Calculated properties

We ran DFT-r2SCAN on HfNi4Cu (space group F-43m, #216) and found that its electric field gradient Vzz at Hf is 0.00 ×10²¹ V/m², its electric field gradient Vzz at Ni is -1.95 ×10²¹ V/m², its EFG asymmetry (Ni) is 0.00, its Ni NQCC (absolute value) is 7.65 MHz, its maximum nickel nuclear quadrupole resonance (NQR) frequency is 3.82 MHz and its electric field gradient Vzz at Cu is 0.00 ×10²¹ V/m².
We ran DFT-r2SCAN on SrPt2AlGe (space group P4/nmm, #129) and found that its ρλ along the worst axis is 23.3 ×10⁻¹⁶ Ω m².
We ran DFT-HSE06 on LiSrN (space group Pnma, #62) and found that its computed bandgap energy is 1.63 eV.
When RbSc2F7 (space group Cmmm, #65) is calculated with DFT-HSE06, the bulk modulus calculated with the HSE06 hybrid functional is 80 GPa, the G_HSE06 is 41 GPa and the HSE06 Young's modulus is 105 GPa.
When I4/mmm Na2HgO2(001) on P63/mmc WSe2(0001) is calculated with r2SCAN+rVV10 with HSE06 band edges, the valence band offset (Na2HgO2 relative to WSe2) is 0.20 eV and the conduction band offset (Na2HgO2 relative to WSe2) is 1.57 eV.
When the cubic PbTiO3(110)/BaSnO3(110) interface, coincidence cell 3 is calculated with r2SCAN+rVV10, the interfacial work of separation is 2.91 J m-2, the shortest nearest-neighbour distance across the interface is 2.10 Å and the interfacial dipole shift is -0.507 eV.
When Zr3Fe (space group C2/m) is calculated with DFT-r2SCAN, the total magnetic moment per atom is 0.00 μ_B/atom.
When NiHgC6N6 (space group Fm-3m, #225) is calculated with SG4, the elastic modulus C44 is 4.12 GPa, the νH is 0.440, the longitudinal sound speed in the polycrystalline material is 5.000 km/s, the speed of sound (shear waves, polycrystal) is 1.639 km/s and the Debye temperature from elastic constants is 197.6 K.